* layered LiCoO2: vdW-DF3-opt2 volume of the conventional unit cell (hexagonal axes) 96.00 Å³, number of atoms in the cell 12
* ZrCuSi2 (P4/nmm): PBEsol volume of the conventional unit cell 120.7 Å³, number of atoms in the cell 8, volume per atom 15.09 Å³
* Nb2Cr3Mo (R-3m): SevenNet-0 (machine-learned potential) volume of the conventional unit cell (hexagonal axes) 266.3 Å³, number of formula units Z 3
* Ag4BrCl3 (Pm-3m): PET-OMAD-S (machine-learned potential) volume of the conventional unit cell (8 atoms) 167.1 Å³
* Sr2AgRhO6 (P21/c): r2SCAN volume of the conventional unit cell 264.2 Å³, number of atoms in the cell 20
* Cs2AgVS4 (Fddd): r2SCAN+rVV10 volume of the conventional unit cell 1907 Å³, number of atoms in the cell 64
* NiO (P63/mmc): r2SCAN+U volume of the conventional unit cell (Z = 6) 110.2 Å³, volume per atom 9.180 Å³
* MgRuGa (Pmmm): HISS volume of the conventional unit cell (3 atoms) 53.14 Å³, volume per atom 17.71 Å³
* C6H6N2O4Se (Cc): rVV10 volume of the conventional unit cell (76 atoms) 804.1 Å³
* GeSiAs2Cl2 (Pmm2): PBE+D3(BJ) volume of the conventional unit cell 152.9 Å³, number of formula units Z 1, volume per atom 25.48 Å³
* V6O7F5 (C2): PBEsol volume of the conventional unit cell 378.4 Å³, number of formula units Z 2
* Hf2NbTaTiC5 (Imm2): PBE volume of the conventional unit cell 230.1 Å³, number of atoms in the cell 20
* Cs2PdTe2 (Immm): mBEEF volume of the conventional unit cell (Z = 2) 400.4 Å³, volume per atom 40.04 Å³
* YCo4Si (Cmmm): r2SCAN volume of the conventional unit cell 167.3 Å³, number of formula units Z 2, volume per atom 13.94 Å³
* ordered Si0.5Sn0.5 (Pmma): OFR2 volume of the conventional unit cell (4 atoms) 106.4 Å³, volume per atom 26.60 Å³
* CaMg2Sb2 (P-3m1): HSE06 volume of the conventional unit cell (5 atoms) 142.4 Å³, volume per atom 28.49 Å³
* ordered SrTe0.6S0.2Se0.2 (Cm): PBEsol volume of the conventional unit cell 655.3 Å³, number of atoms in the cell 20
* RbCuZrS3 (Pnma): r2SCAN volume of the conventional unit cell (24 atoms) 566.9 Å³
* Cd6S2SeTe3 (P3m1): PET-MAD-S 1.6+D3(BJ) (machine-learned potential) volume of the conventional unit cell (Z = 1) 361.1 Å³
* Cr2Cu5Ga3 (P4/mmm): r2SCAN volume of the conventional unit cell (10 atoms) 130.7 Å³
* BaHgTe (F-43m): PBE volume of the conventional unit cell (12 atoms) 521.8 Å³, volume per atom 43.48 Å³
* Pt2Pd3Si4 (P3m1): PET-OMat-S (machine-learned potential) volume of the conventional unit cell (9 atoms) 147.7 Å³, volume per atom 16.41 Å³
* NiAuO2(NO3) (C2): r2SCAN+rVV10 volume of the conventional unit cell 1770 Å³, number of formula units Z 18
* ordered Ta1.5Nb0.5GaB (Cm): HISS volume of the conventional unit cell (16 atoms) 236.1 Å³